Compound & Symmetry & System & Functional & Remark & Result \\
\hline
tetragonal YCo2As2 (yttrium cobalt arsenide) & I4/mmm & - & r2SCAN & - & total magnetic moment per atom 0.34 μB/atom \\
orthorhombic Mg5NbRh6 intermetallic & Cmmm & - & r2SCAN & - & optical absorption per unit volume of a small spherical particle in water between 400 and 700 nm 15 μm²/μm³; optical absorption per unit volume of a small spherical particle in water between 700 and 1350 nm 6.1 μm²/μm³ \\
triclinic C8H10CoN4O6S2 & P-1 & - & r²SCAN+rVV10 & - & electron occupation of the 3d subshell per cobalt atom 7.3; cobalt 3d band centre (filled states only, valence band top at zero) -1.94 eV; electron occupation of the 2p subshell per carbon atom 2.1; carbon 2p band centre (filled states only, valence band top at zero) -6.29 eV; electron occupation of the 2p subshell per oxygen atom 4.8; oxygen 2p band centre (filled states only, valence band top at zero) -4.92 eV \\
hexagonal LaTaB4 (lanthanum tantalum boride) & P6/mmm & - & r2SCAN & - & Fermi-level density of states g(EF) in the presence of SOC 0.15 per eV per atom; SOC-corrected cohesive energy 6.65 eV atom⁻¹ \\
monoclinic Ca2AgSi2 (calcium silver silicide) & C2/m & - & r2SCAN & - & interband part of Im ε(ω) at a photon energy of 0.5 eV 10; interband part of Im ε(ω) at a photon energy of 0.75 eV 9.6; interband part of Im ε(ω) at a photon energy of 1 eV 6.9; interband part of Im ε(ω) at a photon energy of 1.25 eV 11; interband part of Im ε(ω) at a photon energy of 1.5 eV 11; interband part of Im ε(ω) at a photon energy of 2 eV 11 \\
Li4Sc3NpTe8 & R-3m & - & r²SCAN+rVV10 & - & cohesive energy per atom 4.10 eV atom⁻¹; mass density 5.50 g/cm^3; ΔEf with SOC -1.323 eV atom⁻¹ \\
tetragonal Rb2CaEuBi2 intermetallic & P-4m2 & - & r²SCAN+rVV10 & - & Eu-site μ_spin magnitude (incl. SOC) 6.91 μ_B \\
tetragonal Sc2CoNi intermetallic & P4/mmm & - & r2SCAN & - & spectral reflectance R(λ) at 450 nm 44 %; spectral reflectance R(λ) at 550 nm 40 %; spectral reflectance R(λ) at 633 nm 40 %; spectral reflectance R(λ) at 650 nm 41 % \\
La3BiSe6 & Cmc21 & (110) surface, ending in Se over La & r²SCAN+rVV10 & - & occupied surface-state level above the bulk VBM 0.16 eV; isotropic part of the surface stress tensor (positive for tension) 0.1 N/m \\
mu-Nb6Co7 & R-3m & at T = 600 K & r2SCAN & metallic, and in good metals electrons carry most of the heat; the lattice part leaves out scattering by electrons, so may be too high & lattice thermal conductivity (kL) 5.2 W m-1 K-1; isotopically pure lattice thermal conductivity 5.2 W m-1 K-1; lattice thermal conductivity at a grain size of 100 nm 4.1 W m-1 K-1; phononic thermal diffusivity 1.8 mm²/s; volumetric heat capacity at constant volume 2.94 MJ/(m³ K); heat-capacity-weighted anharmonic phonon linewidth as a percentage of frequency 1.1 \\
orthorhombic Y3RhPt2In2Sn & Amm2 & - & r2SCAN & - & Y-4d N(EF) per eV per Y atom 0.80; Rh-4d N(EF) per eV per Rh atom 0.59; Pt-5d N(EF) per eV per Pt atom 0.17; In-5s N(EF) per eV per In atom 0.020; In-5p N(EF) per eV per In atom 0.71; Sn-5s N(EF) per eV per Sn atom 0.024 \\
Cr3NiB3 & Cmcm & - & r2SCAN & - & largest local spin moment inside an integration sphere 1.41 μ_B \\
cubic CsAl2I6F & Pa-3 & - & r2SCAN & - & calculated Eg 4.27 eV \\
monoclinic Rb3K2ReO6 (rubidium potassium rhenium oxide) & C2/m & - & r2SCAN & - & average electron effective mass 1.60 m_e \\
FeCo3Au3 & Cm & +3% uniaxial strain along [100] & HSE06 & doubtful: the cells may be in different spin or electronic states, so their differences needn't come from the stated change & total magnetic moment per atom 1.35 μB/atom \\
V3Cu2 & I4/mmm & - & r2SCAN & - & unscreened plasma energy of the conduction electrons 3.26 eV; first (lowest) plasmon energy 15.02 eV; solar absorptivity of the opaque material 40 %; daylight transmission at 10 nm thickness 16 %; mean imaginary part of the interband dielectric function from 800 to 2500 nm 43 \\
VCr3Mn2 & Cm & - & r2SCAN & - & (ρλ)_max (worst transport axis) 18.7 ×10⁻¹⁶ Ω m² \\
NbC2H6SeCl5 & Cmc21 & - & r²SCAN+rVV10 & - & Vzz(Se) -37.7 ×10²¹ V/m²; ηQ(Se) 0.61 \\
In6AlSb7 & R3m & - & SevenNet-0 (machine-learned potential) & - & bulk modulus K 39 GPa \\
orthorhombic CoAg2Cu intermetallic & Pmm2 & substitutional Fe on the Cu site, substituted fraction x = 1/8 & PBEsol & - & substitution energy 0.12 eV \\
hexagonal ordered Hf0.4Zr0.6B2 & P6/mmm & - & r2SCAN & - & mean atomic volume 10.1 Å³/atom \\
Sc3CoRu2Ga3 & P-62m & - & r2SCAN & - & Co quadrupolar coupling constant CQ (absolute value) 101 MHz; highest zero-field quadrupole resonance frequency of the Co nuclei 21.6 MHz; Vzz(Ru) 4.06 ×10²¹ V/m²; ηQ(Ru) 0.00; Ru quadrupolar coupling constant CQ (absolute value) 45.1 MHz; highest zero-field quadrupole resonance frequency of the Ru nuclei 13.5 MHz \\
rhombohedral Na3Y3NpSe8 (sodium yttrium neptunium selenide) & R-3m & - & r²SCAN+rVV10 & - & mean Bader charge on sodium atoms 0.86 e; mean Bader charge on yttrium atoms 1.97 e; mean Bader charge on neptunium atoms 1.90 e; mean Bader charge on selenium atoms -1.30 e \\
monoclinic Ag2CdSnSe2S2 & Pm & - & PBEsol & - & Hill shear modulus 11.54 GPa; VRH Young's modulus 32.31 GPa; highest zone-center phonon frequency of the computed cell 291.6 cm-1; ΔE_mix vs. Pm Ag2CdSnS4 and Pm Ag2CdSnSe4 9.706 meV/atom; ν (Hill average) 0.400; polycrystalline longitudinal sound velocity 3.560 km s⁻¹ \\
Na3TbDy2O6 & C2/m & - & HSE06 & 4f levels left out & calculated smallest direct gap 5.82 eV \\
rhombohedral Li2PtAl2 intermetallic & R-3m & - & r2SCAN & - & real part of the relative permittivity at 633 nm -9.0; Im(ε) at 633 nm 7.6 \\
Y2ScAu3O6 & C2/m & - & PBEsol & - & lowest ω_opt(Γ) (< 0 if imaginary) -54.15 cm-1; mean high-frequency relative permittivity 6.305; n_avg (long-wavelength limit, mean over directions) 2.511 \\
P-4m2 InGaP2 (100) [zincblende (110)] covered by Fm-3m ScSb (100) & - & - & r²SCAN+rVV10 with HSE06 band edges & this method failed a lab check: a barrier's change between two metals on one substrate & barrier height ΦBn 1.03 eV; barrier height ΦBp 0.748 eV \\
tetragonal MgLaSn intermetallic & I4/mmm & - & r2SCAN & - & elastic modulus C33 109.0 GPa; elastic modulus C44 27.75 GPa; ν (Hill average) 0.227; polycrystalline longitudinal sound velocity 4.323 km s⁻¹; vt (polycrystal) 2.569 km s⁻¹; elastic Debye temperature θD 276.0 K \\
tetragonal Pt12ZnSb3 (platinum zinc antimonide) & P4/mmm & - & r2SCAN & - & intraband plasma frequency 2.47 eV; Fermi velocity vF (rms) 3.05 ×10⁵ m/s; electrical resistivity times electron MFP 28.1 ×10⁻¹⁶ Ω m²; minimum unscreened plasma frequency 1.82 eV; ħω_p (max) 2.74 eV; figure of merit ρλ along the optimal transport axis 24.2 ×10⁻¹⁶ Ω m² \\
cubic Na4Al3Ge3O12Cl & P-43n & - & r2SCAN & - & Vzz(O) 9.05 ×10²¹ V/m²; ηQ(O) 0.27; O quadrupolar coupling constant CQ (absolute value) 5.60 MHz; highest zero-field quadrupole resonance frequency of the O nuclei 1.66 MHz; Vzz(Cl) 0.00 ×10²¹ V/m² \\
cubic Mn2CoGa intermetallic & F-43m & (001)-plane biaxial strain: +3.6%, cell clamped out of plane & PBEsol & doubtful & lowest ω_opt(Γ) (< 0 if imaginary) 190.5 cm-1 \\